Calculated properties

We ran the RPA on a second structure type (on r²SCAN's orbitals) on chalcopyrite ZnSiP2 and found that its RPA relative energy of the α-NaFeO2-type phase is 428 meV atom⁻¹ and its absolute RPA energy difference from the α-NaFeO2-type structure is 428 meV atom⁻¹.